First-principles data

With r2SCAN, we obtain for triclinic MnFeCo3Ni2Pd (P-1) (remark: another spin order may be lower) a total spin moment per formula unit of 13.90 μB. With r2SCANh, we obtain for orthorhombic NaCaHf2Ta4O12 (Pmmm) a total spin moment per formula unit of 0.00 μB. With r2SCAN, we obtain for rhombohedral NpNbC2 (R-3m) a total spin moment per formula unit of 0.00 μB. Calculations on trigonal U3O8 (P-31m) with PBEsol+U (remark: another spin order may be lower) yield a total spin moment per formula unit of 2.00 μB. Calculations on monoclinic IrSiAsP (P2_1/c) with r2SCAN yield a total spin moment per formula unit of 0.00 μB. With r2SCAN, we obtain for rhombohedral NaNb4C3As2 (R-3m) a total spin moment per formula unit of 0.00 μB. With r2SCAN, we obtain for Cd7(BO3)4 (P21/c) a total spin moment per formula unit of 0.00 μB. Calculations on Li3AlSb2 (I-42d) with r2SCAN yield a total spin moment per formula unit of 0.00 μB. With PBE, we obtain for cubic TiCrRuGe (F-43m) a total spin moment per formula unit of 1.97 μB. Calculations on monoclinic BaCu2ThTe4 (C2/m) with HSEsol yield a total spin moment per formula unit of 0.00 μB. Calculations on orthorhombic Er4GeTe3 (Cmmm) with r2SCAN (remark: 4f moments left out) yield a total spin moment per formula unit of 0.00 μB. With r2SCAN, we obtain for CrN (P-6m2) a total spin moment per formula unit of 0.00 μB.